First-principles data

Task: estimate the r2SCAN+SOC result for Ba5PtSe4 (I4/mmm) (remark: The undoped crystal's own electrons and holes change the coefficient by 10 μV/K or more up to 10¹⁸ per cm³ at 900 K, and the second set's often at heavier doping and lower temperature too. Those values hang on the gap, and on giving electrons and holes the same relaxation time. r2SCAN usually makes a gap too narrow).
Answer: intrinsic Saa(900 K) -677 μV/K

Q: What does DFT-r2SCAN give for K3 O2 Pt1 (Pnnm)?
A: The separation of the two highest valence bands in the VBM spin channel is 0.00 eV.

Task: estimate the DFT-r2SCAN result for Pt2 Ta1 (Immm).
Answer: density of states within about 0.2 eV of the Fermi energy 0.498 states/eV per atom, average Fermi velocity 6.323 10⁵ m/s, direction-averaged ωp 6.134 eV and ρ0λ averaged over transport directions 9.307 10⁻¹⁶ Ω m²

Task: estimate the DFT-r2SCAN result for RuZn8 (I4/mmm).
Answer: orbital-resolved DOS at EF for Ru 4d (eV⁻¹ per Ru atom) 0.93 and orbital-resolved DOS at EF for Zn 3d (eV⁻¹ per Zn atom) 0.008

Q: What does DFT-r2SCAN give for CaPd6Bi6 (Immm)?
A: The interband ε2 at 0.5 eV is 87, the interband ε2 at 0.75 eV is 46, the interband ε2 at 1 eV is 39, the interband ε2 at 1.25 eV is 38, the interband ε2 at 1.5 eV is 29 and the interband ε2 at 2 eV is 24.

Q: What does DFT-HSE06 give for Cl9 Li1 Rb3 V2 (C2/m)?
A: The calculated Eg^dir is 0.53 eV.

Task: estimate the HSE06+SOC result for Ba1 Cu1 F1 Te1 (P4/nmm).
Answer: intrinsic Saa(900 K) -315 μV/K and intrinsic Seebeck coefficient along the c axis at 900 K -1073 μV/K

Task: estimate the DFT-r2SCAN result for O9 P3 Y1 (C2221).
Answer: mass density 3.29 g/cm^3, decomposition energy ΔEd (compound minus competing phases) 11 meV per atom and cohesive energy per atom 5.79 eV per atom